Simulation summary

Q: What does r²SCAN give for rhombohedral La4MgZn2Al in No. 166?
A: The plasma frequency is 3.16 eV, the rms band velocity at the Fermi level is 3.09 ×10⁵ m/s, the ρ_0λ product is 17.2 ×10⁻¹⁶ Ω m², the minimum plasma energy ħω_p is 2.99 eV, the ħω_p (max) is 3.23 eV and the ρ × λ (best axis) is 16.3 ×10⁻¹⁶ Ω m².

Q: What does r²SCAN give for tetragonal Mn3Pt in No. 115?
A: The plasma frequency is 3.81 eV, the rms band velocity at the Fermi level is 3.69 ×10⁵ m/s, the ρ_0λ product is 13.9 ×10⁻¹⁶ Ω m², the minimum plasma energy ħω_p is 3.44 eV, the ħω_p (max) is 3.98 eV and the ρ × λ (best axis) is 13.2 ×10⁻¹⁶ Ω m².